First-principles data

At the BEEF-vdW level, tetragonal Co$_2$ZrGe$_2$ [I4/mmm] shows a unit cell volume (10 atoms) of 147.8 Å³.
At the DFT-HSE06 level, hexagonal CaRuO$_3$ [P6$_3$22] shows a unit cell volume (10 atoms) of 132.4 Å³.